Calculated properties

When La2PdGa3 [#69] is calculated with PBEsol, the cell volume V is 1077 Å³ and the number of atoms in the cell is 48.
We ran r²SCAN on SrNb2O6 [P-31m] and found that its unit cell volume is 129.8 Å³ and its number of atoms in the cell is 9.
When EuHfO2S [#123] is calculated with PBEsol, the cell volume is 83.74 Å³ and the number of formula units Z is 1.
We ran PBEsol on Ca2SbI [#166] and found that its cell volume (hexagonal axes) is 399.6 Å³ and its number of formula units Z is 3.
When Ta2VC2 [#166] is calculated with r²SCAN, the unit cell volume (hexagonal axes) is 178.2 Å³, the number of atoms in the cell is 15 and the volume per atom is 11.88 Å³.
When Mg2Hf2GeO8 [#5] is calculated with PBEsol, the unit cell volume is 308.6 Å³, the number of formula units Z is 2 and the volume per atom is 11.87 Å³.
We ran SevenNet-l3i5 (machine-learned potential) on MnFeCoPt [I-4m2] (remark: not the ground state; doubtful: it relaxed to a cell whose proportions differ from the given one's by over 8%) and found that its unit-cell volume (8 atoms) is 100.0 Å³.
When Ca2LaPTe2 [#164] is calculated with r²SCAN+rVV10, the volume of the conventional unit cell is 365.5 Å³, the number of atoms in the cell is 12 and the volume per atom is 30.46 Å³.